| compound | symmetry | functional | result |
|---|---|---|---|
| Ru4GeSi | P4/mmm | PBEsol+DMFT | largest paramagnetic-state d-shell local moment at long times 0.232 μB; largest instantaneous d-shell magnetic moment 1.533 μB; QP mass enhancement 1.308 |
| monoclinic cobalt phosphosulphide (CoPS) | P21/c | PBEsol+DMFT | largest paramagnetic-state d-shell local moment at long times 0.004 μB; largest instantaneous d-shell magnetic moment 1.300 μB |